compound & symmetry & method & migration energy Em of Cu_i along the easiest route [eV] \\
\hline
stillwellite-type BLaO5Si & P3_1, no. 144 & r2SCAN (on a learned potential's structures, which DFT didn't relax again where its forces were small, with any size correction from that potential's own relaxations) & 1.071 \\